Simulation summary

Within r2SCAN+U, Ca2ZnFeSi4O12 (space group C2) is found to have a mean spins with what they induce (Fe) of 4 μB.

Hf2Ti3GeO12 (space group Cmm2) was studied in r2SCAN, where its formation energy equals -3.18 eV/atom.

V12Sn3Sb (space group Pmmm) was studied in r2SCAN, where its field gradient Vzz (Sb) equals 1.81 ×10²¹ V/m², its field gradient's asymmetry (Sb) equals 0.98, its quadrupole coupling size (Sb) equals 23.7 MHz and its highest NQR line (Sb) equals 6.30 MHz.

Within r2SCAN + spin-orbit coupling, CB electrons in DySe2 (dysprosium diselenide) (space group P4/nmm) (remark: The undoped crystal's own electrons and holes change the coefficient by 10 μV/K or more up to 10²¹ per cm³ at 300 K, up to 10²¹ at 600 K and up to 10²¹ at 900 K, and the second set's often at heavier doping and lower temperature too. Those values, of which some even have their sign reversed, hang on the overlap, and on giving electrons and holes the same relaxation time. r2SCAN can close a real gap) is found to have a Seebeck coefficient at 900 K (doping 1e+18 per cm³) of 1 μV/K, a Seebeck coefficient at 900 K (doping 1e+19 per cm³) of 1 μV/K, a Seebeck coefficient at 900 K (doping 1e+20 per cm³) of 2 μV/K and a Seebeck coefficient at 900 K (doping 1e+21 per cm³) of 3 μV/K.